Task: estimate the r2SCAN-L result for Sn3Cu2 (#164).
Answer: average DOS within approximately ±0.2 eV of the Fermi level 0.412 states/eV per atom

Q: What does DFT (r2SCAN) give for Ti4CN3 (#166)?
A: The plasma frequency anisotropy ω_p,mid/ω_p,max along the principal axes is 1, the flat-surface solar absorptance is 36 %, the T_vis (daylight, 10 nm thick film) is 61 %, the plasmonic quality factor −ε_1/ε_2 at 633 nm is 0.65, the reflectance at 633 nm is 46 % and the absolute reflectance anisotropy between polarizations at 633 nm is 3 points.